Simulation summary

At the r2SCAN with HSE06 band edges level, a Pr-on-Zn substitution in defect chalcopyrite ZnGa2Se4 shows a full width at half maximum of the emission band at 300 K for hole capture at charge -1 of 0.46 eV.
According to r2SCAN + spin-orbit coupling, NbS3-I (remark: The undoped crystal's own electrons and holes change the coefficient by 10 μV/K or more up to 10¹⁹ per cm³ at 600 K and up to 10²⁰ at 900 K, and the second set's often at heavier doping and lower temperature too. Those values, of which some even have their sign reversed, hang on the gap, and on giving electrons and holes the same relaxation time. r2SCAN usually makes a gap too narrow. HSE06 gives these bands a gap of 1.09 eV) has a smallest eigenvalue of the σ/τ tensor at zero doping and 300 K of 0.00029 ×10¹⁸ per Ω m s, a smallest eigenvalue of the σ/τ tensor at zero doping and 600 K of 0.055 ×10¹⁸ per Ω m s and a smallest eigenvalue of the σ/τ tensor at zero doping and 900 K of 0.33 ×10¹⁸ per Ω m s.
At the r2SCAN + spin-orbit coupling level, electrons in orthorhombic CuBSeS [#24] shows a Seebeck coefficient α for a doping density of 1e+18/cm³ at 900 K of -630 uV/K, a Seebeck coefficient α for a doping density of 1e+19/cm³ at 900 K of -432 uV/K, a Seebeck coefficient α for a doping density of 1e+20/cm³ at 900 K of -240 uV/K and a Seebeck coefficient α for a doping density of 1e+21/cm³ at 900 K of -90 uV/K.
According to r2SCAN+rVV10, AgGaGe2Se6 [Cc] has a 44 component of the elastic stiffness tensor in Voigt notation of 13.5 GPa, a 55 component of the elastic stiffness tensor in Voigt notation of 7.1 GPa, a 66 component of the elastic stiffness tensor in Voigt notation of 20.5 GPa, a 15 component of the elastic stiffness tensor in Voigt notation of 0.3 GPa, a 25 component of the elastic stiffness tensor in Voigt notation of -2.0 GPa and a 35 component of the elastic stiffness tensor in Voigt notation of 2.6 GPa.
According to r2SCAN meta-GGA, orthorhombic intermetallic TaNbW [#42] has a DOS at the Fermi level (SOC included) of 0.95 per eV per atom and a cohesive energy with SOC of 7.18 eV atom⁻¹.
At the r2SCAN+rVV10 shifted to the HSE06 gap level, monoclinic C6H3Li2N3O7 [#4] shows a direct absorption onset at α = 1 μm⁻¹ of 4.48 eV, a theoretical optical absorption onset relative to Eg of 0.20 eV, a direct absorption onset at α = 10 μm⁻¹ of 5.41 eV, an absorption coefficient at 589 nm from direct transitions of 0.00 per μm and an ideal solar cell efficiency for a 0.5 μm thick absorber with direct absorption only of 0.0 %.
According to HSE06 hybrid DFT, monoclinic rubidium silver thorium sulfide Rb2Ag2ThS4 [#12] has a theoretical minimum direct energy gap of 2.36 eV, a theoretical energy gap including spin-orbit interaction of 2.35 eV and a theoretical Eg^dir (with SOC) of 2.35 eV.
According to r2SCAN+U, rhombohedral copper oxide Cu2O3 [#167] has a magnetic moment per atom of 0.00 μB per atom.
At the r2SCAN meta-GGA level, Y4TiO4Se4 [C2/m] shows an electron effective mass of 0.59 m₀.
At the r2SCAN meta-GGA level, Ta4Nb5Rh [P4/mmm] shows a real permittivity ε′ at 633 nm of -11 and an Im(ε) at 633 nm of 19.
At the r2SCAN with HSE06 band edges level, antisite B on the S sublattice in monoclinic SrB2S4 [#14] (atomic position 4e: 0.47, 0.2, 0.06) (remark: further charges may be stable) shows a charge-state transition level (-1/-2) referenced to the VBM of 2.81 eV and a charge-state transition level (-1/-2) under the CBM of 1.02 eV.
According to r2SCAN meta-GGA, tetragonal yttrium cobalt nickel germanide Y2Co3NiGe4 [#115] has a ρλ along the worst axis of 23.3 ×10⁻¹⁶ Ω m².
At the r2SCAN meta-GGA level, cubic tungsten selenide WSe3 [#221] (biaxial ε∥ = +0.8%, (001) plane) (remark: doubtful) shows an elastic strain energy of 1.772 meV/atom.
According to r2SCAN meta-GGA, orthorhombic intermetallic RuAl7 [#65] has a compression modulus of 124 GPa.
At the r2SCAN+rVV10 level, tetragonal barium ruthenium rhodium silicide Ba2RuRhSi2 [#115] shows an EFG tensor eigenvalue Vzz for Ba of -7.10 ×10²¹ V/m², an EFG asymmetry (Ba) of 0.14, a magnitude of CQ(Ba) of 40.5 MHz, a highest pure quadrupole resonance frequency of barium of 20.3 MHz, an EFG tensor eigenvalue Vzz for Ru of 5.33 ×10²¹ V/m² and an EFG asymmetry (Ru) of 0.00.
According to r2SCAN with HSE06 band edges, a B interstitial in monoclinic Ca2B6O11 [#14] (remark: further charges may be stable) has an emission linewidth at 300 K for electron capture by the +3 charge state of 1.04 eV.